Ba₂CaWO₆ (barium calcium tungsten oxide) in I4/m, No. 87 was studied in r²SCAN, where its total magnetic moment per formula unit equals 0.00 μB.
AgMnAlTe3 in Cm was studied in GGA-PBEsol (remark: not the ground state), where its total magnetic moment per formula unit equals 5.00 μB.
α-diiron trioxide in R3̄c, No. 167 was studied in HSE06 (remark: other calculations of this phase find no net moment), where its total magnetic moment per formula unit equals 10.00 μB.
Within r²SCAN, SrPbTi₂O₆ in Amm2, No. 38 is found to have a total magnetic moment per formula unit of 0.00 μB.
Within vdW-DF-cx, Tl₂(BH₄)Cl in R3m, No. 160 is found to have a total magnetic moment per formula unit of 0.00 μB.
Within r²SCAN+U, Na₄Cr₃VO₈ in R3̄m, No. 166 is found to have a total magnetic moment per formula unit of 0.00 μB.
Within HSE06, HfMoSb₄ in Cm, No. 8 is found to have a total magnetic moment per formula unit of 0.00 μB.
Within r²SCAN+rVV10, NaNdPt₄ in F4̄3m, No. 216 (remark: 4f moments left out) is found to have a total magnetic moment per formula unit of 0.00 μB.
Fe6NiIr in P4/mmm was studied in r²SCAN, where its total magnetic moment per formula unit equals 18.75 μB.
ZrMn₂Co₂Cu in Imm2, No. 44 was studied in GGA-PBEsol (remark: not the ground state), where its total magnetic moment per formula unit equals 3.41 μB.
MgNiO₂ in I4₁/amd, No. 141 was studied in r²SCAN+SOC (remark: not the ground state), where its total magnetic moment per formula unit equals 2.00 μB.
Within LAK, Na2Mn2CS in P4mm (remark: another spin order may be lower) is found to have a total magnetic moment per formula unit of 3.92 μB.